[rev-vdW-DF2] SnGeBi4Te8 in C2/m, nanosheet, 1 layer: cleavage energy = 0.33 J m⁻²
[DFT-LDA] MgAl2H8 in P-3m1, nanosheet, 2 layers: cleavage energy = 0.44 J m⁻²
[PBE+D3(BJ)] TiSnSSe3 in Pm, sheet, 2 layers: cleavage energy = 0.40 J m⁻²
[SevenNet-0+D3(BJ) (machine-learned potential)] MgAl2S4 in R-3m, nanosheet, 1 layer: cleavage energy = 0.29 J m⁻²